DFT results

r2SCAN meta-GGA run on V2C (Pbcn) finished: bulk modulus = 260 GPa